{"formula": "ZrIrBi", "sg": "F-43m", "case": "at 300 K", "xc": "r²SCAN", "median mean free path of heat-carrying phonons [nm]": 72, "median vg (heat carriers) [km s⁻¹]": 2.2, "median τ of heat-carrying phonons [ps]": 28}
{"formula": "orthorhombic MgCu2SiSe2S2", "sg": "No. 42", "case": "evaluated at temperature T = 600 K", "xc": "r²SCAN", "median mean free path of heat-carrying phonons [nm]": 51, "median vg (heat carriers) [km s⁻¹]": 2.5, "median τ of heat-carrying phonons [ps]": 18}
{"formula": "monoclinic ScGdBr6", "sg": "No. 5", "case": "evaluated at temperature T = 300 K", "xc": "r²SCAN+rVV10", "median mean free path of heat-carrying phonons [nm]": 13, "median vg (heat carriers) [km s⁻¹]": 1.2, "median τ of heat-carrying phonons [ps]": 9.4}
{"formula": "tetragonal AgLaCa2F8", "sg": "No. 139", "case": "evaluated at temperature T = 300 K", "xc": "r²SCAN", "median mean free path of heat-carrying phonons [nm]": 18, "median vg (heat carriers) [km s⁻¹]": 2.4, "median τ of heat-carrying phonons [ps]": 5.9}
{"formula": "hexagonal Ti2MnBa3O9", "sg": "No. 186", "case": "evaluated at temperature T = 300 K", "xc": "r²SCAN+U", "median mean free path of heat-carrying phonons [nm]": 57, "median vg (heat carriers) [km s⁻¹]": 3.2, "median τ of heat-carrying phonons [ps]": 15}
{"formula": "wolframite-type gallium tantalate", "case": "evaluated at temperature T = 300 K", "xc": "r²SCAN", "median mean free path of heat-carrying phonons [nm]": 41, "median vg (heat carriers) [km s⁻¹]": 3.0, "median τ of heat-carrying phonons [ps]": 12}
{"formula": "columbite cobalt niobate", "case": "evaluated at temperature T = 600 K", "xc": "r²SCAN+U", "median mean free path of heat-carrying phonons [nm]": 13, "median vg (heat carriers) [km s⁻¹]": 3.2, "median τ of heat-carrying phonons [ps]": 3.6}
{"formula": "antifluorite rubidium sulfide", "sg": "No. 225", "case": "evaluated at temperature T = 300 K", "xc": "r²SCAN+rVV10", "median mean free path of heat-carrying phonons [nm]": 27, "median vg (heat carriers) [km s⁻¹]": 1.6, "median τ of heat-carrying phonons [ps]": 13}
{"formula": "orthorhombic PbBaGeO4", "sg": "No. 19", "case": "evaluated at temperature T = 600 K", "xc": "r²SCAN", "median mean free path of heat-carrying phonons [nm]": 13, "median vg (heat carriers) [km s⁻¹]": 1.7, "median τ of heat-carrying phonons [ps]": 6.5}
{"formula": "α-boron oxide", "sg": "No. 152", "case": "evaluated at temperature T = 600 K", "xc": "r²SCAN", "median mean free path of heat-carrying phonons [nm]": 3.3, "median vg (heat carriers) [km s⁻¹]": 3.6, "median τ of heat-carrying phonons [ps]": 1.1}
{"formula": "trigonal MnZnTeO6", "sg": "No. 163", "case": "evaluated at temperature T = 300 K", "xc": "r²SCAN+U", "median mean free path of heat-carrying phonons [nm]": 36, "median vg (heat carriers) [km s⁻¹]": 3.4, "median τ of heat-carrying phonons [ps]": 9.4}
{"formula": "MgNi2F6", "sg": "P-31m", "case": "at 300 K", "xc": "r²SCAN+U", "median mean free path of heat-carrying phonons [nm]": 23, "median vg (heat carriers) [km s⁻¹]": 2.9, "median τ of heat-carrying phonons [ps]": 6.8}
{"formula": "monoclinic Zr2FeS4", "sg": "No. 8", "case": "evaluated at temperature T = 600 K", "xc": "r²SCAN", "median mean free path of heat-carrying phonons [nm]": 48, "median vg (heat carriers) [km s⁻¹]": 3.0, "median τ of heat-carrying phonons [ps]": 14}
{"formula": "trigonal ordered Ba0.5Sr0.5ZnOSe", "sg": "No. 156", "case": "evaluated at temperature T = 300 K", "xc": "r²SCAN", "median mean free path of heat-carrying phonons [nm]": 15, "median vg (heat carriers) [km s⁻¹]": 1.9, "median τ of heat-carrying phonons [ps]": 8.9}
{"formula": "monoclinic Gd4B4O11F2", "sg": "No. 15", "case": "evaluated at temperature T = 600 K", "xc": "r²SCAN", "median mean free path of heat-carrying phonons [nm]": 5.3, "median vg (heat carriers) [km s⁻¹]": 2.4, "median τ of heat-carrying phonons [ps]": 2.2}
{"formula": "L12 IrMn3", "case": "evaluated at temperature T = 600 K", "xc": "r²SCAN", "remark": "These force constants put the top of the spectrum at 283 cm⁻¹, where frozen waves give 303, so the fit is doubtful", "median mean free path of heat-carrying phonons [nm]": 7.6, "median vg (heat carriers) [km s⁻¹]": 2.3, "median τ of heat-carrying phonons [ps]": 3.5}
{"formula": "BaBi2O6", "sg": "P-31m", "case": "at 600 K", "xc": "r²SCAN", "median mean free path of heat-carrying phonons [nm]": 10, "median vg (heat carriers) [km s⁻¹]": 1.9, "median τ of heat-carrying phonons [ps]": 5.7}
{"formula": "orthorhombic Mg2SeO3F2", "sg": "No. 62", "case": "evaluated at temperature T = 300 K", "xc": "r²SCAN", "median mean free path of heat-carrying phonons [nm]": 34, "median vg (heat carriers) [km s⁻¹]": 3.2, "median τ of heat-carrying phonons [ps]": 8.7}
{"formula": "CuGaTeS", "sg": "I212121", "case": "at 300 K", "xc": "r²SCAN", "median mean free path of heat-carrying phonons [nm]": 110, "median vg (heat carriers) [km s⁻¹]": 2.2, "median τ of heat-carrying phonons [ps]": 46}
{"formula": "hexagonal GaBaAsO", "sg": "No. 186", "case": "evaluated at temperature T = 300 K", "xc": "r²SCAN", "median mean free path of heat-carrying phonons [nm]": 26, "median vg (heat carriers) [km s⁻¹]": 2.0, "median τ of heat-carrying phonons [ps]": 14}
{"formula": "orthorhombic TiCr2O5", "sg": "No. 63", "case": "evaluated at temperature T = 300 K", "xc": "r²SCAN+U", "median mean free path of heat-carrying phonons [nm]": 120, "median vg (heat carriers) [km s⁻¹]": 4.3, "median τ of heat-carrying phonons [ps]": 23}
{"formula": "orthorhombic MnBa2TeSe2", "sg": "No. 62", "case": "evaluated at temperature T = 300 K", "xc": "r²SCAN+rVV10", "median mean free path of heat-carrying phonons [nm]": 23, "median vg (heat carriers) [km s⁻¹]": 1.7, "median τ of heat-carrying phonons [ps]": 14}
{"formula": "CaBi2O6", "sg": "P-31m", "case": "at 600 K", "xc": "r²SCAN", "median mean free path of heat-carrying phonons [nm]": 16, "median vg (heat carriers) [km s⁻¹]": 2.3, "median τ of heat-carrying phonons [ps]": 5.9}
{"formula": "trigonal yttrium oxyselenide (Y2O2Se)", "sg": "No. 164", "case": "evaluated at temperature T = 300 K", "xc": "r²SCAN", "median mean free path of heat-carrying phonons [nm]": 39, "median vg (heat carriers) [km s⁻¹]": 2.9, "median τ of heat-carrying phonons [ps]": 13}
{"formula": "ZnNi2F6", "sg": "P42/mnm", "case": "at 300 K", "xc": "r²SCAN+U", "median mean free path of heat-carrying phonons [nm]": 22, "median vg (heat carriers) [km s⁻¹]": 2.9, "median τ of heat-carrying phonons [ps]": 6.7}
{"formula": "trigonal GaSiAsSe", "sg": "No. 156", "case": "evaluated at temperature T = 600 K", "xc": "r²SCAN+rVV10", "median mean free path of heat-carrying phonons [nm]": 65, "median vg (heat carriers) [km s⁻¹]": 2.5, "median τ of heat-carrying phonons [ps]": 22}
{"formula": "pyrochlore yttrium pyrogermanate", "case": "evaluated at temperature T = 300 K", "xc": "r²SCAN", "median mean free path of heat-carrying phonons [nm]": 60, "median vg (heat carriers) [km s⁻¹]": 4.3, "median τ of heat-carrying phonons [ps]": 15}
{"formula": "orthorhombic BaGeSe3", "sg": "No. 64", "case": "evaluated at temperature T = 300 K", "xc": "r²SCAN+rVV10", "median mean free path of heat-carrying phonons [nm]": 11, "median vg (heat carriers) [km s⁻¹]": 1.6, "median τ of heat-carrying phonons [ps]": 4.8}
{"formula": "orthorhombic SnCdSbP", "sg": "No. 24", "case": "evaluated at temperature T = 300 K", "xc": "r²SCAN+rVV10", "median mean free path of heat-carrying phonons [nm]": 210, "median vg (heat carriers) [km s⁻¹]": 1.9, "median τ of heat-carrying phonons [ps]": 100}
{"formula": "gallium arsenide (GaAs)", "case": "evaluated at temperature T = 600 K", "xc": "r²SCAN", "median mean free path of heat-carrying phonons [nm]": 78, "median vg (heat carriers) [km s⁻¹]": 2.7, "median τ of heat-carrying phonons [ps]": 28}
{"formula": "CsCoF3", "sg": "C2/m", "case": "at 300 K", "xc": "r²SCAN+U", "median mean free path of heat-carrying phonons [nm]": 21, "median vg (heat carriers) [km s⁻¹]": 2.0, "median τ of heat-carrying phonons [ps]": 8.3}
{"formula": "orthorhombic LiCs2PO4", "sg": "No. 36", "case": "evaluated at temperature T = 300 K", "xc": "r²SCAN", "median mean free path of heat-carrying phonons [nm]": 16, "median vg (heat carriers) [km s⁻¹]": 1.9, "median τ of heat-carrying phonons [ps]": 7.9}